DFT results

crystal & space group & system & functional & result \\
\hline
strontium disilicide & P4_332 & free holes & HSE06 + SOC & peak thermoelectric power factor per relaxation time at 300 K for a thermopower magnitude of 100 μV/K or more 10 ×10¹⁰ W/(m K² s); peak thermoelectric power factor per relaxation time at 600 K for a thermopower magnitude of 100 μV/K or more 29 ×10¹⁰ W/(m K² s) \\
Ti5Mo3 & Cmmm & - & r2SCAN+SOC & DOS within ~0.2 eV of EF 1.218 states/eV per atom \\